Computed values

Q: What does r2SCAN give for MgZrIrCu in F-43m?
A: The mean atoms-in-molecules (AIM) basin volume for Mg is 5.3 Å^3, the mean atoms-in-molecules (AIM) basin volume for Zr is 13.4 Å^3, the mean atoms-in-molecules (AIM) basin volume for Ir is 28.9 Å^3 and the mean atoms-in-molecules (AIM) basin volume for Cu is 17.5 Å^3.

Q: What does r2SCAN give for Sc6TeSe2S3 in C2/m?
A: The mean atoms-in-molecules (AIM) basin volume for Sc is 11.3 Å^3, the mean atoms-in-molecules (AIM) basin volume for Te is 34.2 Å^3, the mean atoms-in-molecules (AIM) basin volume for Se is 29.8 Å^3 and the mean atoms-in-molecules (AIM) basin volume for S is 25.3 Å^3.

Q: What does r2SCAN give for ZrTa2B4 in Immm?
A: The mean atoms-in-molecules (AIM) basin volume for Zr is 11.2 Å^3, the mean atoms-in-molecules (AIM) basin volume for Ta is 13.2 Å^3 and the mean atoms-in-molecules (AIM) basin volume for B is 9.5 Å^3.

Q: What does r2SCAN give for Ba4ErRu3O12 in Cm?
A: The mean atoms-in-molecules (AIM) basin volume for Ba is 22.8 Å^3, the mean atoms-in-molecules (AIM) basin volume for Er is 11.9 Å^3, the mean atoms-in-molecules (AIM) basin volume for Ru is 10.0 Å^3 and the mean atoms-in-molecules (AIM) basin volume for O is 13.0 Å^3.